| compound | symmetry | theory | remark | result |
|---|---|---|---|---|
| C4H6Cl4Cu4N4 | P21/c | r²SCAN+rVV10 | - | elastic stiffness constant C44 17.7 GPa; elastic stiffness constant C55 13.5 GPa; elastic stiffness constant C66 12.5 GPa; elastic stiffness constant C15 5.3 GPa; elastic stiffness constant C25 -0.4 GPa; elastic stiffness constant C35 6.5 GPa |
| CuTeBiSe | R3m | rVV10 | doubtful: it includes the strain energy of another functional's geometry | ΔHf -0.01 eV atom⁻¹ |